Nb4B3C2 [Cmcm] by PBE => unit cell volume 384.5 Å³, number of formula units Z 4, volume per atom 10.68 Å³
Lu3Os8B6 [Fmmm] by r2SCAN => unit cell volume 899.0 Å³, number of formula units Z 4, volume per atom 13.22 Å³
KLiNi2O4 [C2/m] by r2SCAN => unit cell volume 159.0 Å³, number of formula units Z 2, volume per atom 9.940 Å³
CaBaSe2 [R-3m] by PBEsol => unit cell volume (hexagonal axes) 360.2 Å³, number of formula units Z 3